Simulation summary

- CaY2O4 in Cmcm, La on Ca's site, in the growth that favours it most: r²SCAN with HSE06 band edges (remark: further charges may be stable) formation energy E<sub>f</sub> of the defect with charge +1 for a Fermi level at the top of the valence band -4.75 eV
- Y<sub>2</sub>SeS<sub>2</sub> in Immm, n-type conduction: HSE06 + spin-orbit coupling Seebeck coefficient (1e+18 cm⁻³ doping, 900 K) -592 uV/K, Seebeck coefficient (1e+19 cm⁻³ doping, 900 K) -396 uV/K, Seebeck coefficient (1e+20 cm⁻³ doping, 900 K) -214 uV/K, Seebeck coefficient (1e+21 cm⁻³ doping, 900 K) -105 uV/K
- IrYAs in P-62m: r2SCAN number of electrons in occupied 4d states per Y atom 2.3, occupied Y 4d band centre relative to E<sub>F</sub> -3.27 eV, number of electrons in occupied 5d states per Ir atom 8.0, occupied Ir 5d band centre relative to E<sub>F</sub> -3.03 eV, number of electrons in occupied 4s states per As atom 1.5, occupied As 4s band centre relative to E<sub>F</sub> -12.37 eV
- Sc<sub>2</sub>SiSe in Cmcm, (Sc_Si + Si_Sc) defect complex, charge: 0: r2SCAN formation energy of a pair of neighbouring anti-site defects 4.87 eV
- Ca2RhSb2 in C2/m: r²SCAN+rVV10 R(450 nm) 37 %, R(550 nm) 40 %, R(633 nm) 38 %, R(650 nm) 38 %
- marcasite-type OsAs<sub>2</sub>, n-type conduction: r²SCAN + spin-orbit coupling (remark: The undoped crystal's own electrons and holes change the coefficient by 10 μV/K or more up to 10¹⁸ per cm³ at 600 K and up to 10¹⁹ at 900 K, and the second set's often at heavier doping and lower temperature too. Those values hang on the gap, and on giving electrons and holes the same relaxation time. r2SCAN usually makes a gap too narrow. HSE06 gives these bands a gap of 1.20 eV) Seebeck coefficient (1e+18 cm⁻³ doping, 300 K) -605 uV/K, Seebeck coefficient (1e+19 cm⁻³ doping, 300 K) -408 uV/K, Seebeck coefficient (1e+20 cm⁻³ doping, 300 K) -222 uV/K, Seebeck coefficient (1e+21 cm⁻³ doping, 300 K) -83 uV/K
- AgY<sub>5</sub>Se<sub>8</sub> in F-43m, calculated at 600 K: r²SCAN+rVV10 cutoff frequency for 50% of the phonon heat transport in 100 nm grains 31 cm^-1, cutoff frequency for 90% of the phonon heat transport in 100 nm grains 107 cm^-1
- C14 Ni<sub>3</sub>Nb<sub>2</sub>Si: r2SCAN density of electronic states at ε<sub>F</sub> 0.59 per eV per atom